1. ScRu4Ga3 [Pmmm], (001) facet: r²SCAN surface energy per unit area 1.89 J m⁻²
2. K2CuCl5 [I4mm], (103) facet: r²SCAN+rVV10 surface energy per unit area 0.24 J m⁻²
3. Ti6ON2 [P42/mnm], (110) facet: r²SCAN surface energy per unit area 2.41 J m⁻²
4. SrHOCl [P63mc], (11-20) facet, thickness t = 8.2 Å: r²SCAN+D4 (remark: doubtful: it includes the strain energy of another functional's geometry) surface energy per unit area 0.55 J m⁻²
5. LiPd3Si2 [P21/m], (101) facet: r²SCAN surface energy per unit area 0.72 J m⁻²
6. MgH4C4O6 [C2/c], (11-1) surface, ending in MgH over 2 O: r²SCAN surface energy per unit area 0.50 J m⁻²
7. LaBiS [P4/nmm], (110) surface: r²SCAN surface energy per unit area 0.52 J m⁻²
8. OsSi2P4 [Cm], (100) facet: r²SCAN (remark: may be polar) surface energy per unit area 1.38 J m⁻²
9. Li2Sr2AgAsTe2 [P63/mmc], (0001) facet: r²SCAN+rVV10 surface energy per unit area 0.36 J m⁻²
10. Ti2CrAl5 [P4/mmm], (001) facet: r²SCAN surface energy per unit area 1.85 J m⁻²
11. MgZrO3 [R-3], (0001) surface: r²SCAN surface energy per unit area 1.06 J m⁻²
12. Ag2ZrTe3 [C2/m], (40-1) facet, outermost layer Te, subsurface half a layer of Ag and Te: r²SCAN+rVV10 surface energy per unit area 0.36 J m⁻²
13. ZrIrPdAl [F-43m], (110) facet, thickness t = 4.5 Å: r²SCAN surface energy per unit area 1.56 J m⁻²
14. ZnBeSe2 [Pna21], (100) facet, outermost layer ZnBeSe2, subsurface ZnBeSe2: r²SCAN surface energy per unit area 0.43 J m⁻²
15. Mg3In [P63/mmc], (10-10) facet, outermost layer MgIn, subsurface 2 Mg: r²SCAN surface energy per unit area 0.61 J m⁻²
16. SrAu2Zn9 [I41/amd], (210) surface: r²SCAN surface energy per unit area 0.95 J m⁻²
17. Ca2LaAu2 [P4/mbm], (101) facet, thickness t = 7.6 Å: PET-OMat-S (machine-learned potential) surface energy per unit area 0.68 J m⁻²
18. eta-carbide-type Ti4Ni2O, (111) facet: r²SCAN surface energy per unit area 2.31 J m⁻²
19. Ta5P6 [P63/mcm], (0001) surface: r²SCAN surface energy per unit area 1.29 J m⁻²
20. TiNi4P2 [P42/mnm], (001) surface, 3.5 Å film: HSE06 (remark: doubtful: it includes the strain energy of another functional's geometry) surface energy per unit area 1.96 J m⁻²
21. In8SnO8 [Fm-3m], (331) surface: r²SCAN surface energy per unit area 0.50 J m⁻²
22. Li6CuGa2 [R-3m], (10-14) facet: r²SCAN surface energy per unit area 0.72 J m⁻²
23. FeCu2Al4 [R-3m], (0001) facet, thickness t = 6.6 Å: r²SCAN surface energy per unit area 1.50 J m⁻²
24. ScHf3O [Pm-3m], (211) surface: r²SCAN surface energy per unit area 1.76 J m⁻²
25. Zr3RuO [Cmcm], (010) facet: LDA surface energy per unit area 1.68 J m⁻²
26. YPt2Al [R-3m], (11-20) surface, 8.7 Å film: optB88-vdW (remark: doubtful: it includes the strain energy of another functional's geometry) surface energy per unit area 1.60 J m⁻²
27. KInSb4 [C2], (10-1) facet: r²SCAN+rVV10 surface energy per unit area 0.45 J m⁻²
28. Pd7Se4 [P21212], (221) surface: r²SCAN surface energy per unit area 0.87 J m⁻²
29. Zr2Ge [I4/mcm], (101) facet: r²SCAN surface energy per unit area 1.96 J m⁻²
30. Bi3SCl7 [P3m1], (01-11) surface: r²SCAN+D4 surface energy per unit area 0.23 J m⁻²
31. FePS [P21/c], (001) surface, ending in P over S: r²SCAN surface energy per unit area 1.17 J m⁻²
32. GaAl4P2Sb3 [Cm], (010) facet, thickness t = 4.2 Å: HSE03 (remark: doubtful: it includes the strain energy of another functional's geometry) surface energy per unit area 0.53 J m⁻²